DFT results

DFT-HSE06 gives Al2 As1 Ga2 N3 [Pm, monoclinic] (remark: doubtful) a theoretical band gap of 0.28 eV.

DFT-r2SCAN gives F1 Na1 Rb2 Te1 [P4/mmm, tetragonal] a theoretical band gap of 1.79 eV.

HISS predicts that S2 Ti1 [P4$_2$/mnm, tetragonal] (P = 2 GPa) (remark: doubtful) has a theoretical band gap of 0.60 eV. As measured, S2 Ti1 (C6 (CdI2 type), P-3m1) at ambient pressure has an optical gap of 0.7 eV (298 K, near-stoichiometric, slightly Ti-rich).

DFT-HSE06 gives K3 La2 O6 Tl1 [C2/m, monoclinic] a theoretical band gap of 3.24 eV.

HISS+SOC predicts that Al1 C2 Hf4 Si1 [P$\bar{6}$m2, hexagonal] has a theoretical band gap of 0.00 eV.

r²SCAN+rVV10 gives Cs3 Pm1 Te6 Tm2 [C2/m, monoclinic] (remark: 4f levels left out) a theoretical band gap of 1.52 eV.

GW (G₀W₀@r²SCAN) gives zincblende MgS a theoretical band gap of 5.55 eV.

DFT-HSE06 gives ordered Mg$_{0.5}$Zn$_{0.5}$S$_{0.25}$Te$_{0.75}$ [Cm, monoclinic] a theoretical band gap of 2.04 eV.